Simulation summary

We ran r2SCAN+D3(BJ) on TaRuRhGe (I-4m2, no. 119) and found that its unit cell volume (8 atoms) is 116.1 Å³.
When MnNi<sub>2</sub>Si (Fm-3m, no. 225) is calculated with LDA, the unit cell volume is 171.5 Å³ and the number of formula units Z is 4.